CoFeO(PO4) (#62), temp. 600 K by r²SCAN+U → κL 2.1 W/mK, isotopically pure κph 2.1 W/mK, phonon thermal conductivity for a grain size of 100 nm 1.8 W/mK, thermal diffusivity α (lattice only) 0.61 mm²/s, volumetric specific heat at constant volume 3.34 MJ/(m³ K), heat-capacity-weighted anharmonic phonon linewidth as a percentage of frequency 5.4
VOF3 (#6) by r²SCAN+rVV10 → E_hull 19 meV/atom, atomisation energy per atom 4.96 eV per atom, ρ_calc 3.42 g/cc; vs observed: VOF3 (phase not stated): density = 2.459 g/cm³ (293 K, pycnometry)